Simulation summary

[r²SCAN] AlTiZr2 in Fm-3m: entropy of lattice vibrations at 50 K = 11.6 J/(mol K), entropy of lattice vibrations at 100 K = 42.0 J/(mol K), entropy of lattice vibrations at 200 K = 94.4 J/(mol K), entropy of lattice vibrations at 298 K = 130.4 J/(mol K), entropy of lattice vibrations at 600 K = 198.0 J/(mol K), entropy of lattice vibrations at 1000 K = 248.4 J/(mol K)